Ti8CoAg3 (space group P4/mmm, #123) by r2SCAN -> resistivity–mean free path product along the worst axis 30.2 ×10⁻¹⁶ Ω m², transport spin polarisation 11 %
Pt5TlSi (space group P4/mmm, #123) by r2SCAN -> resistivity–mean free path product along the worst axis 17.5 ×10⁻¹⁶ Ω m²
Ti5Ta5Nb2 (space group P-1, #2) by r2SCAN -> resistivity–mean free path product along the worst axis 10.7 ×10⁻¹⁶ Ω m²
AgIn4Sn (space group Fddd, #70) by r2SCAN -> resistivity–mean free path product along the worst axis 11.9 ×10⁻¹⁶ Ω m²
Ba7Pd5 (space group C2/m, #12) by r2SCAN -> resistivity–mean free path product along the worst axis 51.3 ×10⁻¹⁶ Ω m²
ZrGaSb (space group Fdd2, #43) by r2SCAN -> resistivity–mean free path product along the worst axis 20.1 ×10⁻¹⁶ Ω m²
BaRh2In5 (space group Immm, #71) by r2SCAN -> resistivity–mean free path product along the worst axis 22.4 ×10⁻¹⁶ Ω m²
MoRh6Ir2 (space group C2/m, #12) by r2SCAN -> resistivity–mean free path product along the worst axis 10.3 ×10⁻¹⁶ Ω m²
ScZn4Al (space group C2/m, #12) by r2SCAN -> resistivity–mean free path product along the worst axis 14.6 ×10⁻¹⁶ Ω m²
BaMgZn2In2 (space group P-3m1, #164) by r2SCAN -> resistivity–mean free path product along the worst axis 21.5 ×10⁻¹⁶ Ω m²
Rh2Zn3 (space group P4/m, #83) by r2SCAN -> resistivity–mean free path product along the worst axis 19.5 ×10⁻¹⁶ Ω m²
Pt5Be4Zn (space group P4/mmm, #123) by r2SCAN -> resistivity–mean free path product along the worst axis 16.2 ×10⁻¹⁶ Ω m²